DFT results

r²SCAN gives CaIr2GeSi in I4mm an incompressibility of 141 GPa.

r²SCAN gives In4GaSn in P4/mmm an unscreened Drude plasma energy of 9.80 eV, a lowest principal unscreened plasma frequency of 9.59 eV, an energy of the lowest plasmon mode of 11.81 eV, a plasmonic FOM (−Re ε/Im ε) at 633 nm of 2.1, a solar absorptivity of the opaque material of 10 % and a luminous transmittance of a 10 nm thick film of 13 %.

r2SCAN with HSE06 band edges gives WSi2 on an AlGaSb2(001) substrate (remark: this method failed a lab check: a barrier's change between two contacts on one III–V crystal; this method failed a lab check: a barrier's change between two nitrides or other such compounds on Si or Ge) an Ec − EF at the interface of 0.55 eV and an EF − Ev at the interface of 0.29 eV.

Experimentally, CdSiP2 (I-42d) has a Debye temperature of 282 K (chalcopyrite). PET-OMAD-S (machine-learned potential) predicts that cadmium silicon phosphide chalcopyrite has an elastic modulus C44 of 49.70 GPa, a Poisson's ratio (Voigt–Reuss–Hill average) of 0.299, a polycrystalline longitudinal elastic wave velocity vl of 5.728 km/s, a shear sound speed (polycrystalline) of 3.069 km/s and an elastic-constant Debye temperature TD of 370.4 K.

r²SCAN predicts that Cu2O(PO4) in Pnnm has an energy above the ground-state hull of 38 meV/atom, a cohesive energy of the solid of 4.59 eV atom⁻¹ and a crystal density of 4.12 g/cm³.

r²SCAN predicts that V2Pt9Al in P4/mmm has a net magnetization of 0.0 μB per atom.

r2SCAN+rVV10 with HSE06 band edges gives a Cr(100) contact to ML ZrS2 (remark: the sheet didn't stay whole; this method failed a lab check: a barrier's change between two contacts, against spectra) an Ec − EF at the interface of 0.762 eV and an EF − Ev at the interface of 1.224 eV.

r2SCAN+rVV10 gives BaPd3Bi in Imma an imaginary part of the interband dielectric function at 3 eV of 9.3 and an imaginary part of the interband dielectric function at 5 eV of 4.5.